{"formula": "CaCuPuSe₃", "sg": "Cmcm", "xc": "r²SCAN", "effective hole mass along the crystallographic c axis [m_e]": 0.56, "a-axis hole mass m_h,a [m_e]": 1.4, "hole effective mass along the b axis [m_e]": 6.8}
{"formula": "Cs₂NbI₄F₂", "sg": "I4/mmm", "xc": "r2SCAN+rVV10", "m* of holes parallel to the (001) plane [m_e]": 6.5, "effective hole mass along the crystallographic c axis [m_e]": 16}
{"formula": "Ba₄Zr₃S₁₀", "sg": "I4/mmm", "xc": "r2SCAN+rVV10", "m* of holes parallel to the (001) plane [m_e]": 1.6, "effective hole mass along the crystallographic c axis [m_e]": 2.2}
{"formula": "Ba2Y2O5", "sg": "C2/m", "xc": "r²SCAN", "hole effective mass at 4° from the c axis [m_e]": 0.61, "hole effective mass along the b axis [m_e]": 5.0, "m_h* (4° from a*) [m_e]": 6.2}
{"formula": "NaLaCu2F8", "sg": "I422", "xc": "r²SCAN", "m* of holes parallel to the (001) plane [m_e]": 31}
{"formula": "CsAcF4", "sg": "P4/mmm", "xc": "r²SCAN", "m* of holes parallel to the (001) plane [m_e]": 3.8, "effective hole mass along the crystallographic c axis [m_e]": 27}
{"formula": "C₁₀H₁₃N₃O", "sg": "P1̄", "xc": "r2SCAN+rVV10", "hole effective mass along b* [m_e]": 6.3, "m_h* (2° from a) [m_e]": 18}
{"formula": "NiPd₂F₈", "sg": "C2/m", "xc": "r2SCAN+U", "effective mass of holes along c* [m_e]": 2.0, "a-axis hole mass m_h,a [m_e]": 11, "hole effective mass along the b axis [m_e]": 21}
{"formula": "ordered Rb₂AgSb₀.₅As₀.₅", "sg": "Amm2", "xc": "r2SCAN+rVV10", "effective hole mass along the crystallographic c axis [m_e]": 2.2, "a-axis hole mass m_h,a [m_e]": 3.5, "hole effective mass along the b axis [m_e]": 8.7}
{"formula": "SrBiCoRuO₆", "sg": "Pc", "xc": "r2SCAN+U", "m_h* (2° from a) [m_e]": 2.1, "hole effective mass along the b axis [m_e]": 4.0, "m_h* (2° from c*) [m_e]": 14}
{"formula": "TcSO₆F", "sg": "P2₁/c", "xc": "r2SCAN+rVV10", "hole effective mass at 3° from the c axis [m_e]": 4.8, "hole effective mass along the b axis [m_e]": 12}
{"formula": "Bi₄Sb₂S₉", "sg": "C2/c", "xc": "r2SCAN+rVV10", "hole eff. mass (9° from [101]) [m_e]": 0.75, "hole effective mass along the b axis [m_e]": 1.6, "hole eff. mass (19° from [101̄]) [m_e]": 2.3}
{"formula": "ZnCoPu₂O₈", "sg": "Cmmm", "xc": "r2SCAN+U", "effective hole mass along the crystallographic c axis [m_e]": 2.1, "hole effective mass along the b axis [m_e]": 4.0}
{"formula": "Sr₃Ga₃Ge₂TaO₁₄", "sg": "P321", "xc": "r²SCAN", "m* of holes parallel to the (001) plane [m_e]": 18, "effective hole mass along the crystallographic c axis [m_e]": 2.1}
{"formula": "AuSbO₄", "sg": "Cc", "xc": "r²SCAN", "m_h* (10° from a*) [m_e]": 1.1, "hole effective mass along the b axis [m_e]": 4.1, "hole effective mass at 10° from the c axis [m_e]": 5.0}
{"formula": "C₁₈H₁₈O₄", "sg": "P1̄", "xc": "r2SCAN+rVV10", "m_h* (13° from a) [m_e]": 3.1, "hole eff. mass (10° from [011̄]) [m_e]": 3.9, "hole eff. mass (18° from [11̄1̄]) [m_e]": 15}